* monoclinic Al$_{5}$Au$_{3}$Mg in #15: ab initio molecular dynamics (r2SCAN, at a learned potential's melting point) (remark: with its light atoms made heavier) mean self-diffusion coefficient D of the liquid at the calculated melting temperature from ab initio molecular dynamics 2.9 10⁻⁵ cm²/s
* tetragonal YZr$_{3}$ in #123: PET-OMat-S (machine-learned potential) cell volume per atom 25.2 A^3/atom
* orthorhombic Ag$_{8}$S$_{6}$Si in #33: DFT-r2SCAN c-axis hole mass m$_{h}$,c 1.6 m_0, m$_{h}$* (∥ a) 3.5 m_0, b-axis hole mass m$_{h}$,b 4.0 m_0
* rhombohedral Ba$_{2}$HN in #166, substitutional strontium impurity at the barium site: r2SCAN with HSE06 band edges (3+/4+) thermodynamic transition level above the valence band edge 0.55 eV, (3+/4+) thermodynamic transition level below the conduction band edge 1.43 eV
* trigonal GeSe$_{8}$Sn$_{3}$ in #164: r2SCAN+D3(BJ) E$_{form}$ -0.36 eV/atom
* monoclinic F$_{2}$FeO$_{2}$Sb in #15, for T = 600 K: r2SCAN+U κ$_{lat}$ 3.2 W/m-K, isotopically pure lattice thermal conductivity 3.2 W/m-K, phonon thermal conductivity for a grain size of 100 nm 2.6 W/m-K, lattice thermal diffusivity (D$_{lat}$) 1.1 mm²/s, volumetric heat capacity at constant volume 2.95 MJ/(m³ K), heat-capacity-weighted anharmonic phonon linewidth as a percentage of frequency 4.8
* MnCoRuSn in F-43m: DFT-r2SCAN magnetization M 0.00 μB/atom
* tetragonal LaMgPd$_{2}$Zn in #119, (100) surface plane, 4.0 Å thick layer: DFT-r2SCAN surface energy γ 1.08 J m⁻²
* monoclinic La$_{6}$NbNi in #11: DFT-r2SCAN theoretical density 6.49 g cm⁻³, cohesion energy 4.27 eV/atom, density of states at the Fermi energy 1.07 per eV per atom
* cubic Co$_{4}$NbSc in #216, biaxial ε$_{∥}$ = +1%, (110) plane: DFT-PBEsol lowest zone-center optical phonon frequency (negative if imaginary) 75.62 cm⁻¹
* tetragonal O$_{6}$SnTi$_{2}$ in #136: a fit to the RPA's screening (on r2SCAN's bands) range-separation parameter of the model dielectric function 1.42 Å⁻¹
* trigonal IrNi$_{2}$Sc$_{3}$ in #164: DFT-r2SCAN Sc–Ni nearest-neighbor distance 2.72 Å, Sc–Ir nearest-neighbor distance 2.75 Å
* trigonal Ba$_{2}$MgS$_{3}$ in #164, same cell size and shape as Sr$_{2}$MgS$_{3}$: PET-OMat-S (machine-learned potential) lowest zone-center optical phonon frequency (negative if imaginary) 81.19 cm⁻¹
* orthorhombic Br$_{2}$Ca: r2SCAN and r2SCAN+rVV10 high-frequency dielectric constant 3.07, vibrational part of the static dielectric constant 3.67, refractive index n 1.75, n$_{max}$ − n$_{min}$ 0.021, below-gap reflectance 0.075, α$_{e}$ 9.39 Å³ per formula unit
* triclinic MnO$_{6}$V$_{2}$Zr in #1: r2SCAN+U bulk/shear modulus ratio 2.57, longitudinal wave velocity 7.39 km s⁻¹, transverse elastic wave velocity v$_{t}$ 3.74 km s⁻¹, average speed of sound 4.19 km s⁻¹, Debye temperature θ$_{D}$ 560 K, κ$_{min}$ 1.7 W/m-K
* orthorhombic Bi$_{4}$O$_{4}$S$_{3}$ in #38: DFT-PBEsol (remark: doubtful) m$_{h}$* (harmonic average over directions) 0.609 m_0